Calculated properties

PBEsol gives CrSi2 (Fddd) (+2% biaxial strain in the (001) plane) a softest optical mode frequency at q = 0 (negative if unstable) of 174.7 1/cm.

r2SCAN+rVV10 predicts that In2SiTe (I-42d, #122) has an elastic modulus c11 of 66.9 GPa, an elastic modulus c12 of 39.3 GPa, an elastic modulus c13 of 38.2 GPa, an elastic modulus c33 of 70.0 GPa, an elastic modulus c44 of 29.1 GPa and an elastic modulus c66 of 29.6 GPa.

r2SCAN+rVV10 with HSE06 band edges gives a La2BiO2(101) (I4/mmm) contact on La2TiO5(100) (Pnma) (remark: this method failed a lab check: a barrier's change between two metals on one substrate) a barrier height Φ_Bn of 0.65 eV and a barrier height Φ_Bp of 4.45 eV.

r²SCAN gives Sc3Se2S (Immm, #71) a volume per atom of 19.5 Å^3/atom.

r2SCAN+rVV10 gives Sr3Ni2Cu2Sb4 (P-3m1, #164) an average interband contribution to Im(ε) in the 800–2500 nm range of 12.

r2SCAN+rVV10 predicts that NbW2S4Te2 (Cm, #8) has a volume per atom of 21.0 Å^3/atom.

r2SCAN+rVV10 gives melt-quenched amorphous 74.2SiO2-12.4Al2O3-13.5CaO (mol%) (remark: a learned potential made the glass; the cells have voids) an average BEC of Al of 2.69 e, an average BEC of Ca of 2.35 e, an average BEC of O of -1.66 e and an average BEC of Si of 3.13 e.

r²SCAN gives Gd4Si3S12 (P21/c) a theoretical bandgap of 2.32 eV.

r2SCAN with HSE06 band edges gives the N_S defect in La3MgAlS7 (P63, #173) (Wyck. 2b, frac. coords. 1/3 2/3 0.78) (remark: further charges may be stable) a zero-phonon transition energy for electron capture by the q = 0 defect of 2.97 eV, an E_rel (e⁻ capture at q = 0) of 0.58 eV, an average phonon energy for electron capture in charge state 0 of 29 meV, a Huang–Rhys factor (lower bound) for electron capture in the 0 charge state of 20.0, a classical activation energy for non-radiative electron capture by a centre of charge 0 of 2.45 eV and a luminescence band maximum for radiative capture of an electron by the defect with charge 0 of 2.38 eV.

r²SCAN predicts that PdSeS (C2/m, #12) has a palladium 4d density of states at the Fermi energy per eV per palladium atom of 0.017, a selenium 4p density of states at the Fermi energy per eV per selenium atom of 0.051 and a sulfur 3p density of states at the Fermi energy per eV per sulfur atom of 0.056.

r2SCAN+rVV10 gives the Ti2AlN(0001) (P63/mmc)/ZnS(111)B (F-43m) interface, fit 3 a shortest distance across the interface of 2.35 angstrom and an interface dipole (ID) of -0.385 eV.

r2SCAN+rVV10 predicts that TbHI2 (R3m, #160) has an average Bader volume of Tb of 16.2 Å3, an average Bader volume of H of 8.2 Å3 and an average Bader volume of I of 41.0 Å3.

TASK predicts that CsSn4Bi3 (P4/mmm, #123) (remark: doubtful) has a DOS within ~0.2 eV of E_F of 0.384 states/eV per atom.

r2SCAN+U predicts that Cr2SbO6 (P42/mnm, #136) has a volume per atom of 10.3 Å^3/atom.

r²SCAN gives MgCoIn (Pmmm, #47) a mean-field ordering temperature of 1230 K, a Weiss constant θ of -630 K and a magnon bandwidth of 724 meV.

r²SCAN gives TiCu2 (10-10) (P63/mmc, #194) (film 12.5 angstroms in thickness) a specific surface energy of 1.87 J/m².